crystal  symmetry  functional  result
Sr$_{2}$Au$_{4}$Zn$_{3}$Si  P$\bar{4}$m2  DFT (r2SCAN)  interband ε$_{2}$ at 3 eV 5.7; interband ε$_{2}$ at 5 eV 4.7
La$_{5}$Cu$_{2}$Au$_{3}$Al$_{15}$  I4mm  DFT (r2SCAN)  interband ε$_{2}$ at 0.5 eV 23; interband ε$_{2}$ at 0.75 eV 53; interband ε$_{2}$ at 1 eV 37; interband ε$_{2}$ at 1.25 eV 32; interband ε$_{2}$ at 1.5 eV 28; interband ε$_{2}$ at 2 eV 24